LaOsSbO6 (P312) by r2SCAN meta-GGA -> unit cell volume 126.4 Å³, number of atoms in the cell 9
calcium cobalt ruthenium silicide (CaCoRuSi₂) (No. 129) by r2SCAN meta-GGA -> cell volume 159.9 Å³, number of atoms in the cell 10
In2GaAs3 (Cm) by PET-OMat-S (machine-learned potential) -> unit cell volume 331.3 Å³, number of atoms in the cell 12
CsGaHP₃O₁₀ (No. 5) by r2SCAN meta-GGA -> conventional cell volume (32 atoms) 458.9 Å³
indium gallium arsenide (In₅GaAs₆) (No. 6) by DFT (PBE) -> unit cell volume 341.9 Å³, number of atoms in the cell 12
vanadium germanide (VGe) (No. 198) by r2SCAN meta-GGA -> unit cell volume 113.6 Å³, number of atoms in the cell 8
Sc-Fe-Ga-Sn compound Sc₃FeGa₃Sn₂ (No. 189) by r2SCAN meta-GGA -> unit cell volume (Z = 1) 173.2 Å³, volume per atom 19.25 Å³
tantalum platinum silicide (TaPtSi) (No. 129) by DFT (PBE) -> cell volume V 93.96 Å³, number of formula units Z 2
Ca₄HoO(BO₃)₃ (No. 8) by r2SCAN meta-GGA -> cell volume V 442.8 Å³, number of atoms in the cell 36
ideal β-cristobalite GeO2 (Fd-3m) by r2SCAN meta-GGA -> cell volume V 498.6 Å³, number of atoms in the cell 24
barium aluminum phosphide (BaAl₂P₂) (No. 194) by DFT (PBE) -> cell volume V (Z = 2) 246.4 Å³
BaWO₃Br₂ (No. 44) by r²SCAN+rVV10 -> conventional cell volume (Z = 2) 292.2 Å³, volume per atom 20.87 Å³
rock-salt NbC by optB88-vdW -> unit cell volume (8 atoms) 91.59 Å³
CdMg₅S₅Se (No. 156) by optB86b-vdW -> unit cell volume (Z = 1) 285.0 Å³
Ra₇Ca₂Mn₃V₂O₂₀ (No. 166) by r²SCAN+U -> volume of the conventional unit cell (hexagonal axes, 102 atoms) 1596 Å³, volume per atom 15.65 Å³
Cs₂AgBiCl₆ double perovskite (No. 225) by r2SCAN meta-GGA -> volume of the unit cell 1261 Å³, number of formula units Z 4